DFT results

## Pt2Al3 (P-3m1)
r2SCAN results
cell volume (Z = 1): 79.65 Å³

## Nb2O5 (Cm)
MACE-MPA-0 (machine-learned potential) results
cell volume (42 atoms): 569.0 Å³
volume per atom: 13.55 Å³

## K2AgAuCl5F (Fmm2)
PBEsol+D3 results
cell volume: 991.5 Å³
number of atoms in the cell: 40
volume per atom: 24.79 Å³

## Mn3Co2NiGe6 (Cmmm)
PET-OMat-S (machine-learned potential) results
cell volume: 348.5 Å³
number of atoms in the cell: 24

## Ho5Ir2O12 (C2/m)
r2SCAN results
cell volume (38 atoms): 493.6 Å³
volume per atom: 12.99 Å³

## AlGaAsN (I2_12_12_1)
PBEsol results
cell volume (Z = 4): 252.8 Å³
volume per atom: 15.80 Å³

## Mg2AuGaSe4 (I-42m)
PBEsol+SOC results
cell volume: 400.0 Å³
number of formula units Z: 2

## TlNbO4 (Pnc2)
r2SCAN+D3(BJ)-ATM results
cell volume: 153.3 Å³
number of atoms in the cell: 12

## B2Cl3I3 (P-6)
optPBE-vdW results
cell volume: 289.2 Å³
number of formula units Z: 1

## KLu(CO3)2 (C2/c)
r2SCAN+rVV10 results
cell volume: 494.0 Å³
number of formula units Z: 4
volume per atom: 12.35 Å³

## Ti3Ta3C4Si2 (P3m1)
PBE results
cell volume: 150.7 Å³
number of formula units Z: 1

## MgHf5V4F30 (R-3)
r2SCAN+U results
cell volume (hexagonal axes, 120 atoms): 1895 Å³

## ZnIn2GeO6 (P-3m1)
rVV10 results
cell volume: 130.4 Å³
number of atoms in the cell: 10

## BaPbZr2O6 (R3)
r2SCAN results
cell volume (hexagonal axes): 487.4 Å³
number of atoms in the cell: 30

## LiH2I (P2_1/m)
r2SCAN+D3(BJ) results
cell volume: 154.3 Å³
number of formula units Z: 2

## GaBr2I (P6_3/mmc)
PET-OMat-S (machine-learned potential) results
cell volume: 341.2 Å³
number of formula units Z: 2
volume per atom: 42.65 Å³

## Cu4Sb6N12O (I-43m)
MACE-MPA-0 (machine-learned potential) results
cell volume (Z = 2): 731.5 Å³

## galena (PbS)
PBEsol results
cell volume: 205.7 Å³
number of atoms in the cell: 8

## Ge-IV
PBEsol results
cell volume: 335.6 Å³
number of atoms in the cell: 16
volume per atom: 20.98 Å³

## MoAl5 (P6322)
PBEsol results
cell volume: 182.4 Å³
number of formula units Z: 2

## Mn3Co3Sn2 (Amm2)
PBE results
cell volume (Z = 2): 221.4 Å³

## ZnSiAsP (I212121)
WC results
cell volume: 326.0 Å³
number of formula units Z: 4
volume per atom: 20.38 Å³

## Si3GeSn2 (Imm2)
PBEsol results
cell volume (12 atoms): 298.6 Å³
volume per atom: 24.89 Å³

## NaLi3H4Se4 (P2)
r2SCAN results
cell volume: 237.4 Å³
number of formula units Z: 1
volume per atom: 19.78 Å³

## LiCaF3 (R3c)
r2SCAN results
cell volume (hexagonal axes, Z = 6): 342.9 Å³

## Sc3As2Se (Immm)
r2SCAN results
cell volume (Z = 2): 245.5 Å³

## Sr3Au3Ge2 (Cmcm)
r2SCAN results
cell volume (Z = 4): 870.4 Å³

## Li7BiS2 (P4_12_12)
r2SCAN+rVV10 results
cell volume (Z = 4): 682.0 Å³

## La3Te4 (I-43d)
r2SCAN results
cell volume: 918.7 Å³
number of atoms in the cell: 28

## ordered In0.8Ga0.2P0.6As0.4 (Cm)
MACE-MPA-0 (machine-learned potential) results
cell volume (20 atoms): 535.6 Å³

## Ag7AuAl2Sb (Cm)
r2SCAN results
cell volume: 388.6 Å³
number of formula units Z: 2

## NbNF (Cmmm)
PBEsol results
cell volume (Z = 4): 150.6 Å³